r²SCAN run on Pt2CuAl5 (Cmmm) finished: unit cell volume (16 atoms) = 233.2 Å³
PBEsol+D3(BJ)-ATM run on TiPtSSe3 (P3m1) finished: unit cell volume (Z = 1) = 114.6 Å³
MACE-MPA-0 (machine-learned potential) run on Ta2RuAl5 (P4/mmm) finished: unit cell volume (8 atoms) = 124.4 Å³
r²SCAN run on CaGd2TlN (P4/mmm) finished: unit cell volume = 115.5 Å³, number of atoms in the cell = 5